Q: What does r2SCAN with HSE06 band edges give for Sr on Ag's site in AgCuGa2O4 in P-6m2 (in the growth that favours it most)?
A: The formation energy with the Fermi level at midgap is 2.92 eV.

Q: What does r2SCAN+rVV10 give for the BaTiO₃(010) (Amm2)/ZrOS(110) (P2₁3) interface?
A: The ideal work of separation is 1.56 J m-2, the shortest interatomic distance across the interface is 2.08 Å and the interface dipole is -1.96 eV.

Task: estimate the DFT (r2SCAN) result for Hf₃CeO₈ in P-1.
Answer: ε(0) 24.7

Q: What does hybrid DFT (HSE06) give for OsCoSrO₆ in P312?
A: The calculated bandgap is 1.67 eV.

Task: estimate the DFT (r2SCAN) result for Ag₄Pd₃Li₂ in C2/m.
Answer: DOS at EF 0.30 per eV per atom

Task: estimate the DFT (r2SCAN) result for AuPO₄ in C2/c.
Answer: average Bader charge of Au 1.39 e, average Bader charge of P 3.86 e and average Bader charge of O -1.31 e

Task: estimate the r2SCAN+rVV10 result for Np₂KSe₆ in Immm.
Answer: PDOS(EF) of neptunium 6d orbitals per eV per atom of Np 0.078, PDOS(EF) of neptunium 5f orbitals per eV per atom of Np 1.30 and PDOS(EF) of selenium 4p orbitals per eV per atom of Se 0.13

Task: estimate the r2SCAN+D3(BJ) result for Be₃HgS₃Se in R3m.
Answer: enthalpy of formation -0.86 eV atom⁻¹

Q: What does DFT (r2SCAN) give for Al₄Fe₈Y in I4/mmm?
A: The DOS at EF is 0.60 per eV per atom.

Task: estimate the DFT (PBEsol) result for Bi₂Mn₂BaO in P4/mmm.
Answer: density of states within about 0.4 eV of the Fermi energy 0.536 states/eV per atom, Voigt–Reuss–Hill shear modulus 27.49 GPa, E_VRH 71.08 GPa, Γ-point frequency of the computational cell's topmost phonon branch 408.0 1/cm, largest local spin magnetic moment μ_spin 3.112 μB and νH 0.293

Q: What does DFT (r2SCAN) give for the (001) facet of ordered CeSe₀.₅S₀.₅ in P4/mmm?
A: The surface formation energy is 0.60 J m-2.

Q: What does r2SCAN+rVV10 with HSE06 band edges give for the In self-interstitial (Inᵢ) in In₂Ca₃As₄ in Pnnm (in the growth that favours it most)?
A: The formation energy with the Fermi level at midgap is 2.41 eV.